Simulation summary

Calculations on K replacing Ba (K_Ba) in BaMgO2 in P4/nmm, No. 129 (under the most favorable growth conditions for the defect) with r2SCAN with HSE06 band edges (remark: further charges may be stable) yield a defect formation energy ΔHD,q (q = +1, EF = EV) of 1.16 eV, a defect formation energy ΔHD,q (q = 0, EF = EV) of 0.55 eV and a defect formation energy ΔHD,q (q = -1, EF = EV) of 1.46 eV.